{"formula": "Ca2Bi2O5", "sg": "P-1", "xc": "r²SCAN shifted to the HSE06 gap", "photon energy hν at the 1 per micron onset of direct absorption [eV]": 3.88, "theoretical onset–gap separation (E_onset − E_gap) [eV]": 0.13, "photon energy hν at the 10 per micron onset of direct absorption [eV]": 4.25, "α at 589 nm (direct transitions only) [per μm]": 0.00, "ideal solar cell efficiency for a 0.5 μm thick absorber with direct absorption only [%]": 0.1}
{"formula": "Ca2Nb2O7", "sg": "Cmc21", "xc": "r²SCAN shifted to the HSE06 gap", "photon energy hν at the 1 per micron onset of direct absorption [eV]": 4.81, "theoretical onset–gap separation (E_onset − E_gap) [eV]": 0.34, "photon energy hν at the 10 per micron onset of direct absorption [eV]": 5.25, "α at 589 nm (direct transitions only) [per μm]": 0.00, "ideal solar cell efficiency for a 0.5 μm thick absorber with direct absorption only [%]": 0.0}
{"formula": "CsLu(SeO4)2", "sg": "P-3", "xc": "r²SCAN shifted to the HSE06 gap", "photon energy hν at the 1 per micron onset of direct absorption [eV]": 6.75, "theoretical onset–gap separation (E_onset − E_gap) [eV]": 0.57, "photon energy hν at the 10 per micron onset of direct absorption [eV]": 6.92, "α at 589 nm (direct transitions only) [per μm]": 0.00, "ideal solar cell efficiency for a 0.5 μm thick absorber with direct absorption only [%]": 0.0}
{"formula": "Bi6ZnO4(AsO4)4", "sg": "P1", "xc": "r²SCAN shifted to the HSE06 gap+SOC", "photon energy hν at the 1 per micron onset of direct absorption [eV]": 4.28, "theoretical onset–gap separation (E_onset − E_gap) [eV]": 0.09, "photon energy hν at the 10 per micron onset of direct absorption [eV]": 4.54, "α at 589 nm (direct transitions only) [per μm]": 0.00, "ideal solar cell efficiency for a 0.5 μm thick absorber with direct absorption only [%]": 0.0}
{"formula": "Rb2In2(Te4O10)(TeO3)2", "sg": "P-1", "xc": "r²SCAN shifted to the HSE06 gap", "photon energy hν at the 1 per micron onset of direct absorption [eV]": 4.44, "theoretical onset–gap separation (E_onset − E_gap) [eV]": 0.13, "photon energy hν at the 10 per micron onset of direct absorption [eV]": 4.93, "α at 589 nm (direct transitions only) [per μm]": 0.00, "ideal solar cell efficiency for a 0.5 μm thick absorber with direct absorption only [%]": 0.0}
{"formula": "ordered Rb0.5K0.5I", "sg": "R-3m", "xc": "r²SCAN shifted to the HSE06 gap+SOC", "photon energy hν at the 1 per micron onset of direct absorption [eV]": 4.67, "theoretical onset–gap separation (E_onset − E_gap) [eV]": 0.02, "photon energy hν at the 10 per micron onset of direct absorption [eV]": 5.64, "α at 589 nm (direct transitions only) [per μm]": 0.00, "ideal solar cell efficiency for a 0.5 μm thick absorber with direct absorption only [%]": 0.0}
{"formula": "AgNO3", "sg": "R3c", "xc": "r²SCAN shifted to the HSE06 gap", "photon energy hν at the 1 per micron onset of direct absorption [eV]": 3.78, "theoretical onset–gap separation (E_onset − E_gap) [eV]": 0.20, "photon energy hν at the 10 per micron onset of direct absorption [eV]": 4.16, "α at 589 nm (direct transitions only) [per μm]": 0.00, "ideal solar cell efficiency for a 0.5 μm thick absorber with direct absorption only [%]": 0.3}
{"formula": "Bi3ScTi3O12", "sg": "Pc", "xc": "r²SCAN shifted to the HSE06 gap", "photon energy hν at the 1 per micron onset of direct absorption [eV]": 4.19, "theoretical onset–gap separation (E_onset − E_gap) [eV]": 0.37, "photon energy hν at the 10 per micron onset of direct absorption [eV]": 4.48, "α at 589 nm (direct transitions only) [per μm]": 0.00, "ideal solar cell efficiency for a 0.5 μm thick absorber with direct absorption only [%]": 0.0}
{"formula": "C6H12F6O8S4Sr", "sg": "C2/c", "xc": "r²SCAN+rVV10 shifted to the HSE06 gap", "photon energy hν at the 1 per micron onset of direct absorption [eV]": 6.96, "theoretical onset–gap separation (E_onset − E_gap) [eV]": 0.05, "photon energy hν at the 10 per micron onset of direct absorption [eV]": 7.00, "α at 589 nm (direct transitions only) [per μm]": 0.00, "ideal solar cell efficiency for a 0.5 μm thick absorber with direct absorption only [%]": 0.0}
{"formula": "aragonite CaCO3", "sg": "Pnma", "xc": "r²SCAN shifted to the HSE06 gap", "photon energy hν at the 1 per micron onset of direct absorption [eV]": 6.97, "theoretical onset–gap separation (E_onset − E_gap) [eV]": 0.76, "photon energy hν at the 10 per micron onset of direct absorption [eV]": 8.32, "α at 589 nm (direct transitions only) [per μm]": 0.00, "ideal solar cell efficiency for a 0.5 μm thick absorber with direct absorption only [%]": 0.0}
{"formula": "CsPbHoBr6", "sg": "P312", "xc": "r²SCAN+rVV10 shifted to the HSE06 gap", "remark": "4f levels left out", "photon energy hν at the 1 per micron onset of direct absorption [eV]": 4.89, "theoretical onset–gap separation (E_onset − E_gap) [eV]": 0.01, "photon energy hν at the 10 per micron onset of direct absorption [eV]": 4.99, "α at 589 nm (direct transitions only) [per μm]": 0.00, "ideal solar cell efficiency for a 0.5 μm thick absorber with direct absorption only [%]": 0.0}
{"formula": "Cs2MgHF3", "sg": "Immm", "xc": "r²SCAN shifted to the HSE06 gap", "photon energy hν at the 1 per micron onset of direct absorption [eV]": 6.34, "theoretical onset–gap separation (E_onset − E_gap) [eV]": 0.61, "photon energy hν at the 10 per micron onset of direct absorption [eV]": 6.53, "α at 589 nm (direct transitions only) [per μm]": 0.00, "ideal solar cell efficiency for a 0.5 μm thick absorber with direct absorption only [%]": 0.0}
{"formula": "CaZn2Br6·6H2O", "sg": "C2/m", "xc": "r²SCAN+rVV10 shifted to the HSE06 gap", "photon energy hν at the 1 per micron onset of direct absorption [eV]": 5.09, "theoretical onset–gap separation (E_onset − E_gap) [eV]": 0.07, "photon energy hν at the 10 per micron onset of direct absorption [eV]": 5.72, "α at 589 nm (direct transitions only) [per μm]": 0.00, "ideal solar cell efficiency for a 0.5 μm thick absorber with direct absorption only [%]": 0.0}
{"formula": "Cs4KI5", "sg": "I4/mmm", "xc": "r²SCAN shifted to the HSE06 gap+SOC", "photon energy hν at the 1 per micron onset of direct absorption [eV]": 4.62, "theoretical onset–gap separation (E_onset − E_gap) [eV]": 0.04, "photon energy hν at the 10 per micron onset of direct absorption [eV]": 5.22, "α at 589 nm (direct transitions only) [per μm]": 0.00, "ideal solar cell efficiency for a 0.5 μm thick absorber with direct absorption only [%]": 0.0}
{"formula": "VP2O7", "sg": "P2_1/c", "xc": "r²SCAN+U shifted to the HSE06 gap", "photon energy hν at the 1 per micron onset of direct absorption [eV]": 2.99, "theoretical onset–gap separation (E_onset − E_gap) [eV]": 0.03, "photon energy hν at the 10 per micron onset of direct absorption [eV]": 4.24, "α at 589 nm (direct transitions only) [per μm]": 0.00, "ideal solar cell efficiency for a 0.5 μm thick absorber with direct absorption only [%]": 2.8}
{"formula": "YPdF5", "sg": "P-1", "xc": "r²SCAN shifted to the HSE06 gap", "photon energy hν at the 1 per micron onset of direct absorption [eV]": 3.89, "theoretical onset–gap separation (E_onset − E_gap) [eV]": 0.11, "photon energy hν at the 10 per micron onset of direct absorption [eV]": 7.26, "α at 589 nm (direct transitions only) [per μm]": 0.00, "ideal solar cell efficiency for a 0.5 μm thick absorber with direct absorption only [%]": 0.1}